{"compound": "tetragonal MgRhAu2", "space_group": "I4/mmm, #139", "method": "r2SCAN", "Im ε_inter at ħω = 3 eV": 12, "Im ε_inter at ħω = 5 eV": 5.0}
{"compound": "triclinic Y12Pb2As7Sb7", "space_group": "P-1, #2", "system": "near pair", "method": "HSE06", "density of states within about 0.4 eV of the Fermi energy [states/eV per atom]": 0.244}
{"compound": "Ni3RhTe8", "space_group": "C2/m", "method": "r2SCAN+rVV10", "ε′(633 nm)": -7.9, "Im(ε) at 633 nm": 23}
{"compound": "film of crystalline Ti on a-ZrO2, with 4.5 O/nm² at the interface", "method": "r2SCAN", "remark": "a learned potential made the glass; this method failed its lab check", "gate electrode EWF [eV]": 3.554}
{"compound": "tetragonal NiPd5", "space_group": "P4/nmm, #129", "system": "interstitial hydrogen (H_i)", "method": "r2SCAN", "H binding energy (one added atom) [eV]": 0.08, "partial atomic volume of a single added H atom [Å³]": 3.6, "change in the cell's net magnetic moment due to a single hydrogen interstitial [μB]": -1, "decrease in total magnetic moment on adding one H atom [μB]": 1.00}
{"compound": "chalcopyrite LiInSe2", "system": "free carriers (electrons)", "method": "HSE06+SOC", "S (600 K, doping 1e+18 cm⁻³) [μV/K]": -406, "S (600 K, doping 1e+19 cm⁻³) [μV/K]": -216, "S (600 K, doping 1e+20 cm⁻³) [μV/K]": -74}
{"compound": "BiScS3", "space_group": "P21/m", "system": "interstitial S, in the growth that favours it most", "method": "r2SCAN+rVV10 with HSE06 band edges", "remark": "further charges may be stable", "formation energy in the +4 charge state with the Fermi level at the valence band maximum [eV]": -0.13, "formation energy in the +3 charge state with the Fermi level at the valence band maximum [eV]": 0.01, "formation energy in the +2 charge state with the Fermi level at the valence band maximum [eV]": -0.23, "formation energy in the +1 charge state with the Fermi level at the valence band maximum [eV]": 0.99, "formation energy in the 0 charge state with the Fermi level at the valence band maximum [eV]": 0.75, "formation energy in the -2 charge state with the Fermi level at the valence band maximum [eV]": 3.32}
{"compound": "Cs2Rh2AlAs2Te2", "space_group": "P-4m2", "method": "r2SCAN", "theoretical density [g cm⁻³]": 5.69, "formation energy ΔE_cp relative to the most competing phases [meV/atom]": 125, "E_coh [eV per atom]": 3.71, "total density of states (TDOS) at E_F [per eV per atom]": 0.23}
{"compound": "monoclinic Hf4TeSe3", "space_group": "C2, #5", "method": "r2SCAN", "cell parameter a [Å]": 5.102, "lattice parameter b [Å]": 12.50, "c [Å]": 5.101, "theoretical density [g cm⁻³]": 11.01, "mean nearest-neighbour distance [Å]": 2.725, "β (conventional cell) [degrees]": 90.25}
{"compound": "Rb2Nb3Cl9", "space_group": "C2/m", "method": "r2SCAN+rVV10", "electron effective mass m* [m0]": 20.00}
{"compound": "orthorhombic MgSiAsP", "space_group": "I2_12_12_1, #24", "method": "r2SCAN+SOC", "undoped Seebeck coefficient at 900 K [μV/K]": -409}
{"compound": "cubic Ba6Bi2ON", "space_group": "Fm-3m, #225", "method": "r2SCAN+rVV10", "reflectance at 450 nm [%]": 33, "reflectance at 550 nm [%]": 32, "reflectance at 633 nm [%]": 28, "reflectance at 650 nm [%]": 27}
{"compound": "cubic UB12", "space_group": "Fm-3m, #225", "method": "r2SCAN", "Im ε_inter at ħω = 3 eV": 17, "Im ε_inter at ħω = 5 eV": 5.7}
{"compound": "orthorhombic GaAl4P5", "space_group": "Imm2, #44", "method": "r2SCAN", "bulk modulus [GPa]": 90}
{"compound": "tetragonal Fe6NiIr", "space_group": "P4/mmm, #123", "method": "r2SCAN", "μ_Ni [μB]": 1.08, "μ_Ir [μB]": 0.81}
{"compound": "orthorhombic Nb2PtGa", "space_group": "Pmmm, #47", "method": "r2SCAN", "ρλ product along the least favorable axis [×10⁻¹⁶ Ω m²]": 18.1}
{"compound": "trigonal ScHf3N2", "space_group": "P-3m1, #164", "method": "r2SCAN", "bare plasma frequency ω_pl [eV]": 3.34, "root mean square (RMS) electron velocity on the Fermi surface [×10⁵ m/s]": 2.86, "ρ·λ [×10⁻¹⁶ Ω m²]": 14.1, "minimum plasma frequency [eV]": 3.14, "ω_p,max [eV]": 3.43, "ρ_0λ along the best axis [×10⁻¹⁶ Ω m²]": 13.2}
{"compound": "double perovskite Ca2MnReO6", "space_group": "P2_1/c, #14", "method": "r2SCAN+U", "cell volume per atom [Å^3/atom]": 11.9}
{"compound": "tetragonal Pt8Ga", "space_group": "I4/mmm, #139", "method": "GFN1-xTB (tight binding)", "cell volume per atom [Å^3/atom]": 16.7}
{"compound": "orthorhombic K2LiVAs2", "space_group": "Ibam, #72", "method": "r2SCAN+SOC", "MAE per unit volume [MJ/m³]": 0.10, "magnetic anisotropy energy (MAE) [meV per magnetic atom]": 0.096, "spin magnetization [T]": 0.16}
{"compound": "Hf16.67Si16.67O66.67 glass", "system": "barium on the hafnium site (Ba_Hf), ⟨…⟩ over sites", "method": "HSE06", "remark": "this method missed its lab check; a learned potential made the glass", "ε_vert(-1→-2) − E_VBM [eV]": 3.58, "vertical (Franck–Condon) -1 → -2 transition level below the CBM [eV]": 2.36}
{"compound": "YZrCu2Al2", "space_group": "P-6m2", "system": "on the lattice of YZrCu2Ga2", "method": "r2SCAN", "lowest zone-center optical phonon frequency (negative if imaginary) [cm-1]": 88.34}
{"compound": "trigonal SnWSe2Te2", "space_group": "P3m1, #156", "method": "MS-PBEl", "density of states within about 0.2 eV of the Fermi energy [states/eV per atom]": 0.263}
{"compound": "wurtsalt ZnZrN2", "method": "HSE06+BSE", "binding energy of the lowest zero-momentum exciton [eV]": 0.251, "n(589 nm) with excitonic effects": 2.985}